PbVO2(SeO3)F (space group Pbca) by r2SCAN meta-GGA → ΔEf -1.85 eV/atom